| compound | space group | case | functional | r2SCAN superconducting critical temperature from the anisotropic Eliashberg equations with any spin–orbit coupling (SOC) correction applied [K] |
|---|---|---|---|---|
| Y4ZrN5 | I4/m | - | anisotropic Eliashberg theory in r2SCAN | 0.3 |
| NaLiC12 | P-6m2 | spin-orbit: if heavy | anisotropic Eliashberg theory in r2SCAN | 1.2 |